First-principles data

Within r2SCAN+rVV10 shifted to the HSE06 gap, BaLaAuS3 (Cmcm) is found to have a long-wavelength refractive index of 2.52, an ion-clamped dielectric constant of 6.37, a real part of the complex refractive index at 589 nm of 2.70, a long-wavelength birefringence of 0.074, a birefringence Δn at 589 nm of 0.097 and a direct absorption onset at α = 1 μm⁻¹ of 2.85 eV.
B2 MnPd (Pm-3m) (-1.2% biaxial strain in the (001) plane) was studied in HSE06 (remark: not the ground state; doubtful), where its E(ε) − E(0) equals -7.847 meV atom⁻¹.
Within r2SCAN, Pd substituting for Si in CoNiSi (Pnma) (1 in 8) (remark: doubtful: it includes the strain energy of another functional's geometry) is found to have an energy of substitution of 1.73 eV.
P-type transport in InSiP3 (Pnma) was studied in r2SCAN+SOC (remark: The undoped crystal's own electrons and holes change the coefficient by 10 μV/K or more up to 10¹⁸ per cm³ at 300 K, up to 10¹⁹ at 600 K and up to 10²⁰ at 900 K, and the second set's often at heavier doping and lower temperature too. Those values, of which some even have their sign reversed, hang on the gap, and on giving electrons and holes the same relaxation time. r2SCAN usually makes a gap too narrow. HSE06 gives these bands a gap of 0.50 eV), where its (PF/τ)_max (300 K) equals 5.0 ×10¹⁰ W/(m K² s), its (PF/τ)_max (600 K) equals 13 ×10¹⁰ W/(m K² s) and its (PF/τ)_max (900 K) equals 20 ×10¹⁰ W/(m K² s).